DFT results

Compound; Symmetry; Method; Remark; Result
Ta5Ge; Pnna; DFT (r2SCAN); -; total magnetic moment 0.00 μB per formula unit
Ni2Sn3O8; C2; DFT (r2SCAN); -; total magnetization per formula unit 0.00 μ_B
Pd4Cu5Au11; C2/m; DFT (r2SCAN); -; magnetic moment 0.00 μB per formula unit
Mn2Fe3Co3; Pmm2; DFT-PBEsol; "doubtful; another spin order may be lower"; net magnetic moment 2.33 μB per formula unit
PbBi2CdO6; R-3; vdW-DF3-opt2; -; magnetic moment per formula unit 0.00 μB
Co3AsO4F3; R3; PBE+U; -; magnetic moment 0.00 μB per formula unit
cobalt(II) pyroarsenate; Cc; r²SCAN+U; -; magnetic moment per formula unit 3.00 μB
Mn6Si; R-3m; HSEsol; "doubtful: the run may have ended in a false, metastable or unconverged electronic or spin state; another spin order may be lower"; magnetic moment 24.27 μB/formula unit
Li3Tc2O8; R-3m; DFT-PBE; -; total magnetic moment 1.00 μB/formula unit
LiCoMnO4; P4122; r²SCAN+U; the magnetic order is undecided; total spin moment 3.00 μB/formula unit
Rb2BaGeTe4; P213; r²SCAN+rVV10; -; total spin moment 0.00 μB per formula unit
Li7O2Cl3; I4/mmm; DFT (r2SCAN); -; net magnetic moment 0.00 μB per formula unit